DFT results

With r2SCAN, we obtain for K$_2$TiSi$_3$O$_9$ in #146 a Kurtz–Perry effective second-harmonic generation coefficient d$_{KP}$ of 1.20 pm/V, a maximum second-order NLO coefficient d for co-polarized fundamental and SH waves of 1.78 pm/V and a nonlinear optical Miller delta δ$_M$ of 0.204 pm/V.

With r2SCAN, we obtain for Hf$_3$TaAl$_8$ in #160 an imaginary dielectric function ε$_2$ (interband only) at 0.5 eV of 60, an imaginary dielectric function ε$_2$ (interband only) at 0.75 eV of 41, an imaginary dielectric function ε$_2$ (interband only) at 1 eV of 34, an imaginary dielectric function ε$_2$ (interband only) at 1.25 eV of 28, an imaginary dielectric function ε$_2$ (interband only) at 1.5 eV of 26 and an imaginary dielectric function ε$_2$ (interband only) at 2 eV of 29.

With HSE06, we obtain for FeZrTaO6 in P42nm a max abs(m) in Fe atomic spheres of 4.09 μ_B.

With r²SCAN+rVV10, we obtain for K3Sc2SbTe6 in C2/m a calculated lowest direct bandgap including spin-orbit interaction of 1.68 eV.

Calculations on the (010) BiTeS surface in #12 (8.5-Å-thick slab) with PBEsol+D3 (remark: doubtful) yield a work function φ of 4.6 eV.

With r²SCANh, we obtain for Rb substituting for K in K2Ag2GeS4 in Fddd (1 in 8) a calculated maximum bandgap in the neighbourhood of the Fermi energy of 2.830 eV and a calculated energy gap between occupied and unoccupied states of 2.830 eV.

With r²SCAN+rVV10, we obtain for In$_2$GeS in #122 an average on-site IFC (In) of 119 N/m, an average on-site IFC (Ge) of 163 N/m and an average on-site IFC (S) of 97 N/m.

Calculations on Sb4As2SeS2 in P-1 (P-1 order) with PET-OMAD-S (machine-learned potential) yield a G$_H$ of 12.01 GPa, a Young's modulus E in the Hill approximation of 29.95 GPa, a highest Gamma-point phonon wavenumber of the calculated cell of 252.2 cm-1, a relative energy vs. C2/m ordering of 0.237 meV per atom, a ν (Hill average) of 0.247 and a polycrystalline longitudinal elastic wave velocity v$_l$ of 2.547 km s⁻¹.

Calculations on MgZr$_2$Ni$_2$ in #127 with r2SCAN yield a lightness in the CIE L*a*b* color space of 77, a CIELAB a* of 5, a CIELAB yellow-blue coordinate b* of -2 and a CIELAB chroma C* of 5.

With PET-OMAD-S+D3(BJ) (machine-learned potential), we obtain for Sr3S2Te in P-3m1 a formation energy of -2.1 eV atom⁻¹.

Calculations on Co(0001) on Ga2O3(0001) (corundum structure) with r²SCAN+rVV10 (remark: this method failed a lab check: a work of adhesion's change between two substrates) yield a reversible work per unit area to separate the interface into two free surfaces of 1.39 J/m^2, a min(W$_{sep}$, 2γ_metal) of 1.39 J/m^2 and a contact angle θ of 117 deg.

With r²SCAN+rVV10, we obtain for BaAg$_2$BiSb in #129 a nearest-neighbour bond length d(Ag–Sb) of 2.70 angstrom, a nearest-neighbour bond length d(Ag–Bi) of 2.97 angstrom and a nearest-neighbour bond length d(Ba–Sb) of 3.63 angstrom.